DFT results

Zn3Co6Si2Ge in Cmmm by r2SCAN+SOC → unit-cell volume (24 atoms) 264.5 Å³, volume per atom 11.02 Å³
Mo2TaGeSi5 in Cm by r²SCAN → cell volume V (18 atoms) 252.5 Å³
Ni2CaSi2 in P4/nmm by r²SCAN → cell volume V (10 atoms) 149.3 Å³
Sc4AlN5 in I4/mmm by PBEsol → unit cell volume (20 atoms) 214.2 Å³, volume per atom 10.71 Å³
AgPdTi4 in Cmmm by OFR2 → unit cell volume 194.7 Å³, number of formula units Z 2
Sn3MgO4 in Amm2 by r2SCAN+rVV10 → volume of the unit cell 273.3 Å³, number of atoms in the cell 16
NaAlSnS4 in I-4 by r²SCAN → unit cell volume (14 atoms) 359.4 Å³, volume per atom 25.67 Å³
FeSi-type AlPd by PET-MAD-S 1.6 (machine-learned potential) → volume of the conventional unit cell 115.2 Å³, number of atoms in the cell 8
SnHf3O8 in P-43m by r²SCAN → cell volume V 132.6 Å³, number of atoms in the cell 12
Ni3RuSi8 in Cmmm by PBE → unit cell volume 332.2 Å³, number of formula units Z 2
ZrHfN2 in P4/nmm by PBE → cell volume V (8 atoms) 95.19 Å³
WMo3 in Immm by r²SCAN → volume of the conventional unit cell (8 atoms) 125.7 Å³
CaF2-type CoSi2 by HSEsol → cell volume V (Z = 4) 145.9 Å³, volume per atom 12.16 Å³
PtCo2RuSi8 in P2/m by MACE-MPA-0 (machine-learned potential) → unit cell volume 172.0 Å³, number of atoms in the cell 12
InAgBr2I2 in P2/m by MACE-MPA-0+D3(BJ) (machine-learned potential) → conventional cell volume (6 atoms) 188.8 Å³
Zr4GaC2S in P-6m2 by SevenNet-0 (machine-learned potential) → cell volume V (Z = 1) 132.4 Å³
VTiSe4 in P2/m by r2SCAN+rVV10 → unit-cell volume 127.0 Å³, number of formula units Z 1
W10ScY in C2/m by r2SCAN+SOC → conventional cell volume (24 atoms) 403.8 Å³
MnBe4O5 in R3m by r2SCAN+U → cell volume V (hexagonal axes) 234.0 Å³, number of formula units Z 3
FeMo3V4 in P4/mmm by r²SCAN → unit-cell volume (8 atoms) 111.5 Å³
InAuBaO4 in P4/nmm by r²SCAN → volume of the conventional unit cell (Z = 2) 241.5 Å³
GaAl2MoSc2 in C2/m by SCAN+rVV10 → unit cell volume (Z = 2) 211.9 Å³
PbNaSeCl in R3m by PET-OMat-S (machine-learned potential) → unit-cell volume (hexagonal axes, Z = 3) 341.0 Å³
MnSr2SbO6 in C2/m by r2SCAN+U → cell volume V (Z = 2) 251.0 Å³
Sr2PbTiO6 in P4/mmm by r²SCAN → unit cell volume 136.0 Å³, number of formula units Z 1
CdSb2O6 in P-31m by AM05 → unit-cell volume (9 atoms) 119.2 Å³
InCa2Li in Fm-3m by MACE-MPA-0 (machine-learned potential) → volume of the unit cell (Z = 4) 467.9 Å³
Mn2FeCo in Pmmm by MEAM (force field) (remark: doubtful: it relaxed to a cell whose proportions differ from the given one's by over 8%) → unit-cell volume (Z = 1) 47.12 Å³
Ra in Im-3m by r2SCAN+SOC → unit cell volume (2 atoms) 144.6 Å³, volume per atom 72.31 Å³
Ge7S5SeTe in R3m by PBEsol → unit cell volume (hexagonal axes, Z = 3) 865.4 Å³
IrCoO4 in Cmmm by r²SCAN → volume of the conventional unit cell 115.2 Å³, number of formula units Z 2
Zn2CdMgTe4 in Cm by LDA → unit-cell volume 482.9 Å³, number of formula units Z 2